Calculated properties

compound & method & remark & result \\
\hline
I4/mcm Ta5Si3(211) on R-3m MgB9N(10-11) & r2SCAN+rVV10 & this method failed a lab check: work of separation & work of separation W$_{sep}$ 3.93 J m-2 \\
Fd-3m NdPt2(110) on Fm-3m K2SnCl6(110) & r2SCAN+rVV10 & this method failed a lab check: work of separation & work of separation W$_{sep}$ 1.69 J m-2 \\
Bi(0001)/NiSi(210) (MnP structure) & r2SCAN+rVV10 & - & work of separation W$_{sep}$ 1.06 J m-2; adhesion work (no more than twice the surface energy of the metal) 0.62 J m-2; contact angle 0 deg; interface spacing 1.92 Å \\
CdS(11$\bar{2}$0) [P6$_{3}$mc] covered by BaTe(100) [Fm$\bar{3}$m] & r2SCAN+rVV10 & - & work of separation W$_{sep}$ 0.815 J m-2; shortest interatomic distance across the interface 2.94 Å; interface dipole potential -1.74 eV \\
InGaSb$_{2}$(100) [P$\bar{4}$m2] [zincblende (110)] covered by InS(100) [Pnnm] & r2SCAN+rVV10 & - & work of separation W$_{sep}$ 0.508 J m-2; shortest interatomic distance across the interface 2.45 Å; interface dipole potential 1.21 eV \\
Ba$_{2}$CaWO$_{6}$(110) [I4/m] covered by BaMg$_{2}$Bi$_{2}$(0001) [P$\bar{3}$m1] & r2SCAN+rVV10 & - & work of separation W$_{sep}$ 1.21 J m-2; shortest interatomic distance across the interface 1.91 Å \\
HfSiO$_{4}$(101) [I4$_{1}$/amd] covered by BPO$_{4}$(100) [I$\bar{4}$] & r2SCAN+rVV10 & - & work of separation W$_{sep}$ 0.37 J m-2; shortest interatomic distance across the interface 2.34 Å; interface dipole potential -0.48 eV \\
BaSnO$_{3}$(110) [Pm$\bar{3}$m] covered by YN(100) [Fm$\bar{3}$m] & r2SCAN+rVV10 & - & work of separation W$_{sep}$ 1.27 J m-2; shortest interatomic distance across the interface 2.13 Å; interface dipole potential -1.03 eV \\
Bi$_{2}$GeTe$_{4}$(0001) [R$\bar{3}$m] covered by Bi$_{2}$Se$_{3}$(0001) [R$\bar{3}$m] & r2SCAN+rVV10 & - & work of separation W$_{sep}$ 0.319 J m-2; shortest interatomic distance across the interface 3.74 Å \\
R-3m CdCl2(0001) on P-3m1 Pd3P2S8(0001) & r2SCAN+rVV10 & - & work of separation W$_{sep}$ 0.0876 J m-2; shortest interatomic distance across the interface 3.62 Å; interface dipole potential 0.0504 eV \\
GaSb(110) [F$\bar{4}$3m] covered by AgInS$_{2}$(101) [I$\bar{4}$2d] & r2SCAN+rVV10 & - & work of separation W$_{sep}$ 0.692 J m-2; shortest interatomic distance across the interface 2.37 Å; interface dipole potential 0.690 eV \\
ZnAl$_{2}$O$_{4}$(110) [Fd$\bar{3}$m] covered by Mg$_{2}$GeO$_{4}$(110) [Fd$\bar{3}$m] & r2SCAN+rVV10 & - & work of separation W$_{sep}$ 4.69 J m-2; shortest interatomic distance across the interface 1.76 Å; interface dipole potential -0.615 eV \\
RuAs$_{2}$(010) [Pnnm] covered by VRh$_{3}$(111) [Pm$\bar{3}$m] & r2SCAN+rVV10 & this method failed a lab check: work of separation & work of separation W$_{sep}$ 3.02 J m-2 \\
Al$_{2}$O$_{3}$(100) [C2/m] covered by Ga$_{2}$AsP(100) [P$\bar{4}$m2] [zincblende (110)] & r2SCAN+rVV10 & - & work of separation W$_{sep}$ 0.31 J m-2; shortest interatomic distance across the interface 2.08 Å; interface dipole potential 0.25 eV \\
Bi$_{2}$O$_{2}$Se(112) [I4/mmm] covered by YOF(0001) [R$\bar{3}$m], lattice match 2 & r2SCAN+rVV10 & - & work of separation W$_{sep}$ 0.387 J m-2; shortest interatomic distance across the interface 2.48 Å; interface dipole potential -0.0294 eV \\
LaTaO$_{4}$(011) [P2$_{1}$/c] covered by ZrS$_{2}$(0001) [P$\bar{3}$m1] & r2SCAN+rVV10 & - & work of separation W$_{sep}$ 0.484 J m-2; shortest interatomic distance across the interface 2.02 Å; interface dipole potential 0.386 eV \\
TiC(100) [Fm$\bar{3}$m] covered by CaTi$_{2}$O$_{4}$(021) [Cmcm] & r2SCAN+rVV10 & - & work of separation W$_{sep}$ 2.90 J m-2; shortest interatomic distance across the interface 2.18 Å; Φ(CaTi$_{2}$O$_{4}$) − Φ(TiC) -0.74 eV \\
SrCaSi(001) [Pnma] covered by Sn(110) [I4$_{1}$/amd] & r2SCAN+rVV10 & this method failed a lab check: work of separation & work of separation W$_{sep}$ 1.58 J m-2 \\
P42/mnm MoO2(001) on Fm-3m TaN(100) & r2SCAN+rVV10 & - & work of separation W$_{sep}$ 2.61 J m-2; shortest interatomic distance across the interface 1.89 Å; Φ(MoO$_{2}$) − Φ(TaN) 1.23 eV \\
Fm-3m Co2MnSi(110) on P-4m2 InGaP2(100) [zincblende (110)] & r2SCAN+rVV10 & this method failed a lab check: work of separation & work of separation W$_{sep}$ 2.54 J m-2 \\
Cr(110)/ZrSiO$_{4}$(101) (zircon structure) & r2SCAN+rVV10 & this method failed a lab check: a work of adhesion's change between two substrates & work of separation W$_{sep}$ 1.47 J m-2; adhesion work (no more than twice the surface energy of the metal) 1.47 J m-2; contact angle 122 deg \\
NdMg$_{2}$(111) [Fd$\bar{3}$m] covered by WTe$_{2}$(001) [Pmn2$_{1}$] & r2SCAN+rVV10 & - & work of separation W$_{sep}$ 1.33 J m-2; shortest interatomic distance across the interface 3.01 Å; Φ(WTe$_{2}$) − Φ(NdMg$_{2}$) 1.40 eV \\
BaHBr(001) [P4/nmm] covered by BaTiO$_{3}$(100) [P4mm] & r2SCAN+rVV10 & - & work of separation W$_{sep}$ 0.35 J m-2; shortest interatomic distance across the interface 2.81 Å; interface dipole potential -0.18 eV \\
SrMg(110) [Pm$\bar{3}$m] covered by Nb$_{2}$Se(001) [C2/m] & r2SCAN+rVV10 & - & work of separation W$_{sep}$ 1.35 J m-2; shortest interatomic distance across the interface 2.74 Å; Φ(Nb$_{2}$Se) − Φ(SrMg) 0.70 eV \\